Simulation summary

formula & space group & functional & calculated Eg (incl. any SOC shift) − small electron polaron level depth [eV] \\
\hline
Mg₃TeO₆ (magnesium orthotellurate) & R3̄ & derived from HSE06, and from the study of self-trapping (r2SCAN, with the carrier's self-interaction removed), with any spin-orbit correction & 3.13 \\
Ta2Mo2O11 & R-3m & derived from HSE06, and from the study of self-trapping (r2SCAN+rVV10, with the carrier's self-interaction removed), with any spin-orbit correction & 2.63 \\